{"formula": "Mg2CdO3", "sg": "Pmmm, no. 47", "xc": "DFT-PBEsol", "energy of formation [eV/atom]": -2.14}
{"formula": "TlHSeO4", "sg": "P21/m, no. 11", "xc": "DFT-r2SCAN", "energy of formation [eV/atom]": -0.84}